NaHoCdCl$_6$ [P-31c] by hybrid DFT (HSE06) (remark: 4f levels left out) → calculated band gap 5.76 eV
ReRh2 [Cmcm], at 2.5 GPa by DFT (r2SCAN) → distance from Rh to its farthest first-shell neighbor 2.758 Å, (V − V$_0$)/V$_0$ -0.735 %